Simulation summary

Compound, Space group, System, Theory, Remark, Result
tetragonal RuNb2Ti2, "I4/mmm, #139", -, r²SCAN, -, lowest optical-branch frequency at the BZ center (negative for an imaginary mode) 92.97 cm^-1
Pd5Te, C2/m, -, r²SCAN, -, bulk modulus K 146 GPa
trigonal Eu2O2S, "P-3m1, #164", -, r²SCAN, -, bulk modulus K 103 GPa
Tl2CuCl2Br2, I4/mmm, +2% biaxial strain in the (110) plane, r²SCAN, -, average volume per atom 28.3 A^3/atom
TiNbZnIn, Pmmm, -, r²SCAN, -, minimum Ti–Nb interatomic distance 2.83 Å; minimum Zn–In interatomic distance 2.83 Å
trigonal CrCaKBr6, "P-31c, #163", -, r²SCAN+U+rVV10, -, calculated electronic band gap 2.38 eV
monoclinic C18H16O3, "P2_1, #4", -, r²SCAN+rVV10, -, number of electrons in occupied 2p states per C atom 2.8; occupied C 2p band center relative to the valence band maximum -5.21 eV; number of electrons in occupied 1s states per H atom 0.7; occupied H 1s band center relative to the valence band maximum -6.20 eV; number of electrons in occupied 2p states per O atom 4.5; occupied O 2p band center relative to the valence band maximum -4.64 eV
grattarolaite (Fe3O7P), -, -, r²SCAN, -, ΔEf -1.92 eV atom⁻¹
hexagonal Al2Rh3Sr, "P6/mmm, #191", -, r²SCAN, -, plasma frequency 5.20 eV; rms Fermi velocity ⟨v_F²⟩^(1/2) 6.63 ×10⁵ m/s; λ × ρ0 13.4 ×10⁻¹⁶ Ω m²; lowest Drude plasma frequency 3.32 eV; max. plasma freq. 7.69 eV; resistivity × MFP along the best axis 6.86 ×10⁻¹⁶ Ω m²
trirutile Cr2TeO6, -, -, r²SCAN+rVV10, -, crystallographic density Dx 5.85 g/cc; energy relative to the most stable decomposition products -82 meV per atom; cohesive energy per atom 4.96 eV atom⁻¹
YZr2Te3, Imm2, -, r²SCAN+rVV10, the magnetic order is undecided, net magnetization 0.09 Bohr magnetons per atom
R3m Sb2TeSe2(0001) on C2/m As2Te3(001), -, -, r²SCAN+rVV10 with HSE06 band edges, -, hole barrier from Sb2TeSe2 into As2Te3 -0.28 eV